crystal	symmetry	system	theory	result	expt.
AlO(NO3)	Pca21	-	PET-MAD, harmonic, on a structure that the potential relaxed and DFT didn't	first phononic band gap edge ratio from a machine-learned interatomic potential (upper/lower, 1 when there is no gap) 1.09; ZPE (MLIP) 104.8 meV atom⁻¹; harmonic lattice entropy at 298 K from ML force field phonons 93.6 J/(mol K)	-
NdZr3Ta2	P4/nmm	-	PET-OMat, harmonic, on a structure that the potential relaxed and DFT didn't	first phononic band gap edge ratio from a machine-learned interatomic potential (upper/lower, 1 when there is no gap) 1; ZPE (MLIP) 18.3 meV atom⁻¹; harmonic lattice entropy at 298 K from ML force field phonons 273.6 J/(mol K)	-
PdHf2O5	C2	-	PET-MAD, harmonic, on a structure that the potential relaxed and DFT didn't	first phononic band gap edge ratio from a machine-learned interatomic potential (upper/lower, 1 when there is no gap) 1; ZPE (MLIP) 66.2 meV atom⁻¹; harmonic lattice entropy at 298 K from ML force field phonons 157.6 J/(mol K)	-
Ag5AlS4	I-4	-	PET-MAD, harmonic, on a structure that the potential relaxed and DFT didn't	first phononic band gap edge ratio from a machine-learned interatomic potential (upper/lower, 1 when there is no gap) 1.08; ZPE (MLIP) 30.7 meV atom⁻¹; harmonic lattice entropy at 298 K from ML force field phonons 392 J/(mol K)	-
In2Hf2(Se2)(P2Se6)Se4	P-1	-	PET-MAD, harmonic, on a structure that the potential relaxed and DFT didn't	first phononic band gap edge ratio from a machine-learned interatomic potential (upper/lower, 1 when there is no gap) 1.34; ZPE (MLIP) 28.6 meV atom⁻¹; harmonic lattice entropy at 298 K from ML force field phonons 697 J/(mol K)	-
CuCoAuSe3	P3m1	-	PET-MAD, harmonic, on a structure that the potential relaxed and DFT didn't	first phononic band gap edge ratio from a machine-learned interatomic potential (upper/lower, 1 when there is no gap) 1.03; ZPE (MLIP) 31.4 meV atom⁻¹; harmonic lattice entropy at 298 K from ML force field phonons 214.8 J/(mol K)	-
SrYGaTe4	Pnma	-	PET-MAD, harmonic, on a structure that the potential relaxed and DFT didn't	first phononic band gap edge ratio from a machine-learned interatomic potential (upper/lower, 1 when there is no gap) 1; ZPE (MLIP) 19.9 meV atom⁻¹; harmonic lattice entropy at 298 K from ML force field phonons 321.3 J/(mol K)	-
Ta2SiO7	C2	-	PET-MAD, harmonic, on a structure that the potential relaxed and DFT didn't	first phononic band gap edge ratio from a machine-learned interatomic potential (upper/lower, 1 when there is no gap) 1.01; ZPE (MLIP) 78.1 meV atom⁻¹; harmonic lattice entropy at 298 K from ML force field phonons 182 J/(mol K)	-
Mg6As	Pmmn	-	PET-MAD, harmonic, on a structure that the potential relaxed and DFT didn't	first phononic band gap edge ratio from a machine-learned interatomic potential (upper/lower, 1 when there is no gap) 1; ZPE (MLIP) 34.2 meV atom⁻¹; harmonic lattice entropy at 298 K from ML force field phonons 214.2 J/(mol K)	-
AlB2-type VB2	P6/mmm	element: V	a learned potential, harmonic, on a structure that the potential relaxed and DFT didn't	first phononic band gap edge ratio from a machine-learned interatomic potential (upper/lower, 1 when there is no gap) 1.41; ZPE (MLIP) 101.2 meV atom⁻¹; harmonic lattice entropy at 298 K from ML force field phonons 30.6 J/(mol K); V phonon band center (MLIP) 284 cm-1; single-axis rms vibrational amplitude of vanadium at 298 K with a machine learning interatomic potential 0.048 Å	standard entropy 30.12 J/(mol K) (298.15 K)
zinc pyroarsenate (Zn2As2O7)	C2/c	-	a learned potential, harmonic, on a structure that the potential relaxed and DFT didn't	first phononic band gap edge ratio from a machine-learned interatomic potential (upper/lower, 1 when there is no gap) 1.47; ZPE (MLIP) 75.0 meV atom⁻¹; harmonic lattice entropy at 298 K from ML force field phonons 220 J/(mol K)	-
scandium oxyorthosilicate (Sc2SiO5)	C2/c	-	a learned potential, harmonic, on a structure that the potential relaxed and DFT didn't	first phononic band gap edge ratio from a machine-learned interatomic potential (upper/lower, 1 when there is no gap) 1.12; ZPE (MLIP) 85.7 meV atom⁻¹; harmonic lattice entropy at 298 K from ML force field phonons 112.0 J/(mol K)	-
MgNiZrO4	P2	-	PET-OMat, harmonic, on a structure that the potential relaxed and DFT didn't	first phononic band gap edge ratio from a machine-learned interatomic potential (upper/lower, 1 when there is no gap) 1.01; ZPE (MLIP) 63.4 meV atom⁻¹; harmonic lattice entropy at 298 K from ML force field phonons 128.8 J/(mol K)	-
ZnTi2GeS6	Imma	-	PET-MAD, harmonic, on a structure that the potential relaxed and DFT didn't	first phononic band gap edge ratio from a machine-learned interatomic potential (upper/lower, 1 when there is no gap) 1; ZPE (MLIP) 38.4 meV atom⁻¹; harmonic lattice entropy at 298 K from ML force field phonons 294 J/(mol K)	-
calcium ferrite-type magnesium aluminum oxide (MgAl2O4)	Pnma	-	a learned potential, harmonic, on a structure that the potential relaxed and DFT didn't	first phononic band gap edge ratio from a machine-learned interatomic potential (upper/lower, 1 when there is no gap) 1; ZPE (MLIP) 87.2 meV atom⁻¹; harmonic lattice entropy at 298 K from ML force field phonons 82.6 J/(mol K)	MgAl2O4 (spinel, Fd-3m): standard entropy 80.63 J/(mol K) (298 K, calorimetry)
Y3MnO6	Cmc21	-	PET-OMat, harmonic, on a structure that the potential relaxed and DFT didn't	first phononic band gap edge ratio from a machine-learned interatomic potential (upper/lower, 1 when there is no gap) 1; ZPE (MLIP) 56.3 meV atom⁻¹; harmonic lattice entropy at 298 K from ML force field phonons 215 J/(mol K)	-
copper gallium oxide (CuGaO2)	R-3m	-	a learned potential, harmonic, on a structure that the potential relaxed and DFT didn't	first phononic band gap edge ratio from a machine-learned interatomic potential (upper/lower, 1 when there is no gap) 1.08; ZPE (MLIP) 67.2 meV atom⁻¹; harmonic lattice entropy at 298 K from ML force field phonons 78.8 J/(mol K)	standard entropy 83.3 J/(mol K) (298 K)
RaAg2Au4	Pnnm	-	PET-MAD, harmonic, on a structure that the potential relaxed and DFT didn't	first phononic band gap edge ratio from a machine-learned interatomic potential (upper/lower, 1 when there is no gap) 1; ZPE (MLIP) 14.4 meV atom⁻¹; harmonic lattice entropy at 298 K from ML force field phonons 371.0 J/(mol K)	-
CsPt9CuSiAs2	Amm2	-	a learned potential, harmonic, on a structure that the potential relaxed and DFT didn't	first phononic band gap edge ratio from a machine-learned interatomic potential (upper/lower, 1 when there is no gap) 1.03; ZPE (MLIP) 26.5 meV atom⁻¹; harmonic lattice entropy at 298 K from ML force field phonons 540 J/(mol K)	-
Mg3Mn2N4	C2/m	-	PET-OMat, harmonic, on a structure that the potential relaxed and DFT didn't	first phononic band gap edge ratio from a machine-learned interatomic potential (upper/lower, 1 when there is no gap) 1; ZPE (MLIP) 66.5 meV atom⁻¹; harmonic lattice entropy at 298 K from ML force field phonons 150.3 J/(mol K)	-
Lu2Ta3N4	P63/mmc	-	a learned potential, harmonic, on a structure that the potential relaxed and DFT didn't	first phononic band gap edge ratio from a machine-learned interatomic potential (upper/lower, 1 when there is no gap) 2.24; ZPE (MLIP) 61.1 meV atom⁻¹; harmonic lattice entropy at 298 K from ML force field phonons 198.9 J/(mol K)	-
Ir2MoO7	P21/c	-	PET-MAD, harmonic, on a structure that the potential relaxed and DFT didn't	first phononic band gap edge ratio from a machine-learned interatomic potential (upper/lower, 1 when there is no gap) 1.02; ZPE (MLIP) 75.0 meV atom⁻¹; harmonic lattice entropy at 298 K from ML force field phonons 173 J/(mol K)	-
ordered HgTe0.8Se0.2	I-4	-	a learned potential, harmonic, on a structure that the potential relaxed and DFT didn't	first phononic band gap edge ratio from a machine-learned interatomic potential (upper/lower, 1 when there is no gap) 1.23; ZPE (MLIP) 17.1 meV atom⁻¹; harmonic lattice entropy at 298 K from ML force field phonons 105.6 J/(mol K)	-
Cd2GaAsS2	Cmc21	-	a learned potential, harmonic, on a structure that the potential relaxed and DFT didn't	first phononic band gap edge ratio from a machine-learned interatomic potential (upper/lower, 1 when there is no gap) 1.08; ZPE (MLIP) 33.9 meV atom⁻¹; harmonic lattice entropy at 298 K from ML force field phonons 205.8 J/(mol K)	-
BiIr2O7	Imma	-	PET-OMat, harmonic, on a structure that the potential relaxed and DFT didn't	first phononic band gap edge ratio from a machine-learned interatomic potential (upper/lower, 1 when there is no gap) 1.26; ZPE (MLIP) 63.9 meV atom⁻¹; harmonic lattice entropy at 298 K from ML force field phonons 216 J/(mol K)	-
Co2CuGe3	Pnma	-	PET-MAD, harmonic, on a structure that the potential relaxed and DFT didn't	first phononic band gap edge ratio from a machine-learned interatomic potential (upper/lower, 1 when there is no gap) 1; ZPE (MLIP) 34.7 meV atom⁻¹; harmonic lattice entropy at 298 K from ML force field phonons 182.4 J/(mol K)	-
Ca15Sc(BO3)(SeO3)15	P1	-	a learned potential, harmonic, on a structure that the potential relaxed and DFT didn't	first phononic band gap edge ratio from a machine-learned interatomic potential (upper/lower, 1 when there is no gap) 1.08; ZPE (MLIP) 68.5 meV atom⁻¹; harmonic lattice entropy at 298 K from ML force field phonons 1648 J/(mol K)	-
SrAu4S3	R-3c	-	PET-MAD, harmonic, on a structure that the potential relaxed and DFT didn't	first phononic band gap edge ratio from a machine-learned interatomic potential (upper/lower, 1 when there is no gap) 1.57; ZPE (MLIP) 28.9 meV atom⁻¹; harmonic lattice entropy at 298 K from ML force field phonons 327.2 J/(mol K)	-
HfZr2N4	Pnma	-	PET-MAD, harmonic, on a structure that the potential relaxed and DFT didn't	first phononic band gap edge ratio from a machine-learned interatomic potential (upper/lower, 1 when there is no gap) 1; ZPE (MLIP) 69.0 meV atom⁻¹; harmonic lattice entropy at 298 K from ML force field phonons 131.6 J/(mol K)	-
GdZrO4	C2/m	-	PET-OMat, harmonic, on a structure that the potential relaxed and DFT didn't	first phononic band gap edge ratio from a machine-learned interatomic potential (upper/lower, 1 when there is no gap) 1.28; ZPE (MLIP) 61.6 meV atom⁻¹; harmonic lattice entropy at 298 K from ML force field phonons 124.8 J/(mol K)	-
Ba2NiPdO5	P-1	-	PET-OMat, harmonic, on a structure that the potential relaxed and DFT didn't	first phononic band gap edge ratio from a machine-learned interatomic potential (upper/lower, 1 when there is no gap) 1.06; ZPE (MLIP) 53.5 meV atom⁻¹; harmonic lattice entropy at 298 K from ML force field phonons 225.9 J/(mol K)	-
GdCu3O3	P2/c	-	PET-OMat, harmonic, on a structure that the potential relaxed and DFT didn't	first phononic band gap edge ratio from a machine-learned interatomic potential (upper/lower, 1 when there is no gap) 1; ZPE (MLIP) 48.7 meV atom⁻¹; harmonic lattice entropy at 298 K from ML force field phonons 203.7 J/(mol K)	-